When Ag3CrO4F (space group P-43m) is calculated with DFT-r2SCAN, the mean phonon frequency (Ag) is 69 cm-1, the mean phonon frequency (Cr) is 423 cm-1, the mean phonon frequency (O) is 402 cm-1 and the mean phonon frequency (F) is 189 cm-1.